First-principles data

Within r²SCAN+D3(BJ), the YHOSe(100) surface in P2₁/m (10.3 Å film) is found to have a surface electron affinity of 2.83 eV. Within Meep, on r²SCAN, Fe₂Co₅Ge in Pbam is found to have a wire-grid extinction ratio at 248 nm of 20.9 dB and a wire-grid transmittance at 248 nm of 44 %. Ca₃La₃(BO₃)₅ in P6₃mc was studied in r2SCAN, where its electrons per atom (filled shells, La 5d) equals 1.1, its band centre from the valence band top (filled shells, La 5d) equals -2.97 eV, its electrons per atom (filled shells, La 4f) equals 0.2, its band centre from the valence band top (filled shells, La 4f) equals -2.02 eV, its electrons per atom (filled shells, B 2p) equals 1.0 and its band centre from the valence band top (filled shells, B 2p) equals -4.27 eV. Within r2SCAN, substitutional O on the F site paired with substitutional Y on the Ca site in CaF₂ in Fm3̄m is found to have a transition level above valence band (+1/0) of 2.02 eV. Within LAK, Na₂MnTeO₆ in R3 (spins ferromagnetic) (remark: doubtful: it includes the strain energy of another functional's geometry) is found to have a formation energy of -1.85 eV/atom. Mg₆In₂Ga in C2/m was studied in r2SCAN, where its permittivity at 633 nm (ε1) equals -35 and its permittivity at 633 nm (ε2) equals 19. NbSi₄C₅ in I4̄ was studied in r2SCAN, where its lowest optical phonon at the zone centre (negative if imaginary) equals 152.8 cm⁻¹. Within r²SCAN+rVV10, GeS2F12 in Pnnm is found to have an electron mass (along c) of 2.0 m_e, an electron mass (along b) of 2.4 m_e and an electron mass (along a) of 40 m_e. La3Zn2In4 in C2/m was studied in r2SCAN, where its formation energy equals -0.60 eV/atom. Sc₄Zr₂SiS₅ in C2/m was studied in r2SCAN, where its density equals 4.17 g/cm³, its energy above competing phases equals 111 meV/atom, its cohesive energy equals 5.69 eV/atom and its states at Fermi level equals 0.27 per eV per atom. Within r²SCAN+rVV10, K₂RhBr₂Cl₄ in I4/mmm is found to have a field gradient Vzz (K) of -0.09 ×10²¹ V/m², a field gradient's asymmetry (K) of 0.04, a quadrupole coupling size (K) of 0.126 MHz, a highest NQR line (K) of 0.063 MHz, a field gradient Vzz (Rh) of 9.14 ×10²¹ V/m² and a field gradient's asymmetry (Rh) of 0.02. Within r2SCAN, CaPdAg3 in P21/m is found to have a width of hyperbolic range of 0.00 eV and a mean interband ε2 from 800 to 2500 nm of 28. TaNi2Se3 in P21/m was studied in HSE06, where its sizes of the largest moments within atomic spheres (Ni) equals 0.85 μB. V₅Se₂ in I4/mmm (on the lattice of Nb5Se2) was studied in optPBE-vdW, where its density of states within about 0.2 eV of the Fermi level equals 1.266 states/eV per atom. ordered Cd₀.₈Zn₀.₂Te in R3m (at 300 K) was studied in r²SCAN+rVV10, where its lattice thermal conductivity (a) equals 3.8 W/(m K), its lattice thermal conductivity (b) equals 3.8 W/(m K) and its lattice thermal conductivity (c) equals 3.5 W/(m K). Sc₃Pd₁₂Al in P4/mmm was studied in r2SCAN, where its unscreened plasma energy of free electrons equals 3.98 eV, its least unscreened plasma energy over polarisations equals 3.41 eV, its lowest plasmon equals 9.08 eV, its sunlight absorbed by an opaque piece equals 44 %, its daylight through a 10 nm film equals 12 % and its width of hyperbolic range equals 0.00 eV. Within r2SCAN, Rh2Al9 in P21/c (at 600 K) (remark: metallic, and in good metals electrons carry most of the heat; the lattice part leaves out scattering by electrons, so may be too high) is found to have a lattice thermal conductivity (a) of 1.4 W/(m K), a lattice thermal conductivity (b) of 1.4 W/(m K) and a lattice thermal conductivity (c) of 1.4 W/(m K). ScHfIrGa in P4mm was studied in r2SCAN, where its states at Fermi level with spin-orbit coupling equals 0.48 per eV per atom. Within MACE-MPA-0 (machine-learned potential), TaNb₂Rh₃ in P4/mmm is found to have a lowest optical phonon at the zone centre (negative if imaginary) of 64.96 cm⁻¹. Sr₃TcH₇ in P6₃/mmc was studied in r2SCAN, where its cohesive energy equals 3.11 eV/atom and its density equals 3.65 g/cm³. Within optB86b-vdW, LaPdCd2 in Cmcm is found to have a density of 8.53 g/cm³, an energy above competing phases of -49 meV/atom and a states at Fermi level of 0.45 per eV per atom. Within r²SCAN+SOC, holes in breyite (CaSiO3) in P-1 is found to have a Seebeck coefficient at 900 K (doping 1e+18 per cm³) of 770 μV/K, a Seebeck coefficient at 900 K (doping 1e+19 per cm³) of 571 μV/K, a Seebeck coefficient at 900 K (doping 1e+20 per cm³) of 372 μV/K and a Seebeck coefficient at 900 K (doping 1e+21 per cm³) of 169 μV/K. Within r²SCAN+rVV10, ZnCl₆ in P1̄ is found to have an electron density of states mass of 2.6 m_e, an effective density of conduction states at 300 K of 1.1e+20 per cm³, a distance to the next conduction band of 0.48 eV, a hole mass of 1.9 m_e, a hole density of states mass of 4.8 m_e and an effective density of valence states at 300 K of 2.6e+20 per cm³. Within r²SCAN+rVV10 and r²SCAN, AuCN in P6mm is found to have an electron Frohlich coupling of 0.114, an electron polaron binding of 4.1 meV, an electron polaron mass of 0.20 m_e and a mean longitudinal polar phonon of 36 meV.